Calculated properties

Ca2SF2 [P-3m1]
functional: AM05
conventional cell volume: 85.68 Å³
number of formula units Z: 1